r²SCAN+U gives rhombohedral TiV2MoO6 in R3, #146 a mean vibrational wavenumber of the Ti sublattice of 287 cm-1, a mean vibrational wavenumber of the V sublattice of 269 cm-1, a mean vibrational wavenumber of the Mo sublattice of 222 cm-1 and a mean vibrational wavenumber of the O sublattice of 436 cm-1.

r2SCAN meta-GGA predicts that tetragonal Sr3Sc2O7 in I4/mmm, #139 ((001) biaxial strain, ε = +0.75%) has a (001) out-of-plane strain of -0.422 %.

HSE06 hybrid DFT predicts that monoclinic Ca4Mn4O11 in P2_1, #4 has a calculated min. direct gap of 2.52 eV.

HSE06 hybrid DFT gives monoclinic KAgBr4 in C2/c, #15 a calculated min. direct gap of 1.40 eV and a calculated band gap including spin-orbit coupling of 1.35 eV.

r2SCAN meta-GGA predicts that the (114) surface of HfIr2 in I41/amd has a surface energy of 2.70 J/m^2.

PET-OMat-S+D3(BJ) (machine-learned potential) predicts that tetragonal fluorine (F) in I4/m, #87 (8 GPa) has a V/N of 11.3 A^3/atom.

r2SCAN meta-GGA predicts that tetragonal iron digermanide (FeGe2) in I4/mcm, #140 has a magnetization μ_0M (r2SCAN) of 0.00 T.

r2SCAN meta-GGA predicts that tetragonal TiV2Pt9 in P4/mmm, #123 has a Ti 3d projected DOS at the Fermi level (states/eV per Ti atom) of 0.26, a V 3d projected DOS at the Fermi level (states/eV per V atom) of 1.24 and a Pt 5d projected DOS at the Fermi level (states/eV per Pt atom) of 0.56.